Simulation summary

hexagonal Nb6NiSn2 [P-62m] / DFT (r2SCAN) / ΔH_f: -0.1 eV per atom